Simulation summary

F replacing O in perovskite lanthanum indate (4c site at fractional coordinates (0.46, 0.25, 0.61), growth optimized for forming this defect) was studied in r2SCAN with HSE06 band edges, where its formation energy (EF = Eg/2) equals 0.03 eV.

Within r2SCAN+rVV10 with HSE06 band edges, Br on Se's site in SrTeSe2 (Pm) (site 2c at 0.51 0.25 0.14, in the growth that favours it most) is found to have a formation energy (EF = Eg/2) of 0.64 eV.

As replacing Se in triclinic GaSe₂ (P1, #1) (1a site at x = 0.5, y = 0.89, z = 0.24, growth conditions giving the lowest defect formation energy) was studied in r2SCAN+rVV10 with HSE06 band edges, where its formation energy (EF = Eg/2) equals 0.80 eV.

Within r2SCAN+rVV10 with HSE06 band edges, a Te-site vacancy in orthorhombic GaAgTeS (I2₁2₁2₁, #24) (growth conditions most conducive to defect formation) (remark: further charges may be stable) is found to have a formation energy (EF = Eg/2) of 1.88 eV.

An Al-site vacancy in cubic AlIn₇P₈ (F4̄3m, #216) (growth conditions most conducive to defect formation) was studied in r2SCAN+rVV10 with HSE06 band edges (remark: further charges may be stable), where its formation energy (EF = Eg/2) equals 2.47 eV.

A Ba-site vacancy in orthorhombic perovskite barium titanium oxide (growth conditions most conducive to defect formation) was studied in r2SCAN with HSE06 band edges (remark: By its imaginary polar vibration the perfect crystal would distort at 0 K, and these numbers are for the undistorted form), where its formation energy (EF = Eg/2) equals 1.75 eV.

Ge on As's site in In3AsSe6 (P-1) (in the growth that favours it most) was studied in r2SCAN+rVV10 with HSE06 band edges (remark: further charges may be stable), where its formation energy (EF = Eg/2) equals 0.66 eV.

Within r2SCAN+rVV10 with HSE06 band edges, S vacancy in RhSF (P3m1) (in the growth that favours it most) (remark: further charges may be stable) is found to have a formation energy (EF = Eg/2) of 2.71 eV.

Al on Ge's site in Cd2SnGeP4 (I-4) (in the growth that favours it most) was studied in r2SCAN with HSE06 band edges, where its formation energy (EF = Eg/2) equals 0.23 eV.

F on Se's site in BaAgScSe3 (P21/m) (site 2e at 0.54 0.25 0.36, in the growth that favours it most) was studied in r2SCAN+rVV10 with HSE06 band edges, where its formation energy (EF = Eg/2) equals 1.57 eV.

N on Se's site in Zn3Se2S (Cc) (site 4a at 0.38 0.08 0.13, in the growth that favours it most) was studied in r2SCAN with HSE06 band edges, where its formation energy (EF = Eg/2) equals 1.67 eV.

N on O's site in MgTeO4 (P2/c) (site 4g at 0.28 0.4 0.07, in equilibrium with the phases into which the crystal would decompose) was studied in r2SCAN with HSE06 band edges (remark: further charges may be stable), where its formation energy (EF = Eg/2) equals 4.30 eV.

Within r2SCAN with HSE06 band edges, P on Si's site in Li2CdSiS4 (Pmn21) (in the growth that favours it most) is found to have a formation energy (EF = Eg/2) of 0.67 eV.

Ba replacing K in triclinic NbLi₄KO₅ (P1̄, #2) (growth conditions most conducive to defect formation) was studied in r2SCAN with HSE06 band edges, where its formation energy (EF = Eg/2) equals -0.57 eV.

Within r2SCAN with HSE06 band edges, the O self-interstitial in orthorhombic Ti₂Ba₃O₇ (Fmm2, #42) (growth conditions most conducive to defect formation) is found to have a formation energy (EF = Eg/2) of 2.04 eV.

Within r2SCAN with HSE06 band edges, Mg vacancy in CuMgVO4 (Cmcm) (in the growth that favours it most) (remark: further charges may be stable) is found to have a formation energy (EF = Eg/2) of 0.66 eV.